K3BP2 [P4_2/mnm] by DFT (PBE) → formation energy per atom -0.33 eV atom⁻¹
Pt2Mo5Ta [P-4m2] by DFT (PBEsol) → formation energy per atom -0.19 eV atom⁻¹
Th(BH4)4 [I422] by r2SCAN+rVV10 → formation energy per atom -0.25 eV atom⁻¹
Lu2Zr3O9 [P1] by DFT (r2SCAN) → formation energy per atom -3.77 eV atom⁻¹
InLa3O6 [Cmc2_1] by DFT (r2SCAN) → formation energy per atom -3.21 eV atom⁻¹
VAl3O6 [R-3] by r2SCAN+U → formation energy per atom -3.16 eV atom⁻¹
KNaP3 [Fmmm] by r2SCAN+rVV10 → formation energy per atom -0.49 eV atom⁻¹
AuCaLiK2 [P4/nmm] by DFT (r2SCAN) → formation energy per atom -0.35 eV atom⁻¹